DFT results

r²SCAN gives Zr4IrGa intermetallic (I422) an energy above the convex hull of 53 meV atom⁻¹, a cohesive energy per atom of 6.05 eV atom⁻¹, a density of states at the Fermi level of 0.72 per eV per atom, an unenhanced Sommerfeld coefficient γ of 10.14 mJ/(mol K²), a density ρ of 8.65 g/cm^3 and a ΔEf with SOC of -0.594 eV atom⁻¹. r²SCAN predicts that La2GeN (Cmcm) has an energy above the convex hull of 101 meV atom⁻¹, a cohesive energy per atom of 5.27 eV atom⁻¹, a density of states at the Fermi level of 0.50 per eV per atom, an unenhanced Sommerfeld coefficient γ of 4.72 mJ/(mol K²) and a density ρ of 6.62 g/cm^3. r²SCAN predicts that La3Ru3Zn (P21/m) has an energy above the convex hull of 68 meV atom⁻¹, a cohesive energy per atom of 4.84 eV atom⁻¹, a density of states at the Fermi level of 0.60 per eV per atom, an unenhanced Sommerfeld coefficient γ of 9.94 mJ/(mol K²) and a density ρ of 8.31 g/cm^3. r2SCAN+rVV10 predicts that the thallium cerium uranium selenide Tl2CeU2Se6 (C2/m) has an energy above the convex hull of 40 meV atom⁻¹, a cohesive energy per atom of 4.80 eV atom⁻¹, a density of states at the Fermi level of 0.17 per eV per atom, an unenhanced Sommerfeld coefficient γ of 4.5 mJ/(mol K²), a density ρ of 6.95 g/cm^3 and a ΔEf with SOC of -1.375 eV atom⁻¹. r²SCAN predicts that Y2Pd intermetallic (Pnma) has an energy above the convex hull of 5 meV atom⁻¹, a cohesive energy per atom of 4.74 eV atom⁻¹, a density of states at the Fermi level of 1.07 per eV per atom, an unenhanced Sommerfeld coefficient γ of 7.56 mJ/(mol K²) and a density ρ of 6.16 g/cm^3. r²SCAN gives CsCl-type MgTl an energy above the convex hull of 12 meV atom⁻¹, a cohesive energy per atom of 1.93 eV atom⁻¹, a density of states at the Fermi level of 0.34 per eV per atom, an unenhanced Sommerfeld coefficient γ of 1.62 mJ/(mol K²), a density ρ of 7.93 g/cm^3 and a ΔEf with SOC of -0.066 eV atom⁻¹. When MgTl (Pm-3m) is measured, the formation enthalpy is -12 kcal/mol, or -0.26 eV/atom (298 K). r²SCAN predicts that Sr4HgTl3 intermetallic (I4/mmm) has an energy above the convex hull of 0.0 meV atom⁻¹, a cohesive energy per atom of 2.27 eV atom⁻¹, a density of states at the Fermi level of 0.58 per eV per atom, an unenhanced Sommerfeld coefficient γ of 10.96 mJ/(mol K²), a density ρ of 7.30 g/cm^3 and a ΔEf with SOC of -0.590 eV atom⁻¹. r²SCAN gives HfPdGa5 intermetallic (P4/mmm) an energy above the convex hull of 54 meV atom⁻¹, a cohesive energy per atom of 3.90 eV atom⁻¹, a density of states at the Fermi level of 0.31 per eV per atom, an unenhanced Sommerfeld coefficient γ of 5.11 mJ/(mol K²), a density ρ of 8.78 g/cm^3 and a ΔEf with SOC of -0.375 eV atom⁻¹. r2SCAN+rVV10 predicts that the barium aluminum tin telluride Ba2AlSnTe5 (Cmc2_1) has an energy above the convex hull of 36 meV atom⁻¹, a cohesive energy per atom of 3.84 eV atom⁻¹, a density of states at the Fermi level of 0.35 per eV per atom, an unenhanced Sommerfeld coefficient γ of 7.38 mJ/(mol K²), a density ρ of 5.54 g/cm^3 and a ΔEf with SOC of -1.149 eV atom⁻¹. r²SCAN gives LaCrFeP2 (I-4m2) an energy above the convex hull of 125 meV atom⁻¹, a cohesive energy per atom of 4.68 eV atom⁻¹, a density of states at the Fermi level of 0.28 per eV per atom, an unenhanced Sommerfeld coefficient γ of 3.25 mJ/(mol K²) and a density ρ of 6.06 g/cm^3. r²SCAN gives Sc6Al2CO (Fm-3m) an energy above the convex hull of 0.0 meV atom⁻¹, a cohesive energy per atom of 5.35 eV atom⁻¹, a density of states at the Fermi level of 0.49 per eV per atom, an unenhanced Sommerfeld coefficient γ of 11.5 mJ/(mol K²) and a density ρ of 3.35 g/cm^3. r²SCAN predicts that Mg3Ag intermetallic (P6_3/mmc) has an energy above the convex hull of 20 meV atom⁻¹, a cohesive energy per atom of 2.11 eV atom⁻¹, a density of states at the Fermi level of 0.29 per eV per atom, an unenhanced Sommerfeld coefficient γ of 2.72 mJ/(mol K²) and a density ρ of 3.79 g/cm^3. r²SCAN gives La5Mg4Cu4 (I4/m) an energy above the convex hull of 65 meV atom⁻¹, a cohesive energy per atom of 3.34 eV atom⁻¹, a density of states at the Fermi level of 0.88 per eV per atom, an unenhanced Sommerfeld coefficient γ of 26.8 mJ/(mol K²) and a density ρ of 5.39 g/cm^3. r²SCAN gives La2Pt4AlSn3 (P-4m2) an energy above the convex hull of 43 meV atom⁻¹, a cohesive energy per atom of 5.42 eV atom⁻¹, a density of states at the Fermi level of 0.52 per eV per atom, an unenhanced Sommerfeld coefficient γ of 12.3 mJ/(mol K²), a density ρ of 10.89 g/cm^3 and a ΔEf with SOC of -1.000 eV atom⁻¹. r²SCAN predicts that Ag8InSn2 (C2/m) has an energy above the convex hull of 118 meV atom⁻¹, a cohesive energy per atom of 2.80 eV atom⁻¹, a density of states at the Fermi level of 0.29 per eV per atom, an unenhanced Sommerfeld coefficient γ of 7.6 mJ/(mol K²), a density ρ of 9.08 g/cm^3 and a ΔEf with SOC of 0.095 eV atom⁻¹. r²SCAN predicts that TaNbAu intermetallic (P2_1/m) has an energy above the convex hull of 29 meV atom⁻¹, a cohesive energy per atom of 6.07 eV atom⁻¹, a density of states at the Fermi level of 0.67 per eV per atom, an unenhanced Sommerfeld coefficient γ of 4.74 mJ/(mol K²), a density ρ of 14.78 g/cm^3 and a ΔEf with SOC of -0.156 eV atom⁻¹.